At the r2SCAN meta-GGA level, PmAu2Bi (Fm-3m) (remark: 4f moments left out) shows a total spin moment of 0.00 μB/formula unit.
At the rev-vdW-DF2 level, VSbO3 (P4mm) (remark: not the ground state) shows a total spin moment of 0.00 μB/formula unit.
At the r2SCAN+U level, Cu2NiO3 (P-1) shows a total spin moment of 0.00 μB/formula unit.
According to r2SCAN meta-GGA, TiAl3-type VPt3 (remark: other calculations of this phase find no net moment) has a total spin moment of 1.00 μB/formula unit.
According to DFT-LDA, Fe2CoNi (P4/mmm) has a total spin moment of 7.58 μB/formula unit.
According to DFT (PBEsol), CaEuPdPtGe6 (Amm2) (remark: another spin order may be lower) has a total spin moment of 6.75 μB/formula unit.
According to LDA (VWN), PtNi2 (I4/mmm) has a total spin moment of 1.58 μB/formula unit.
According to r2SCANh, B5C2N5 (Amm2) has a total spin moment of 0.00 μB/formula unit.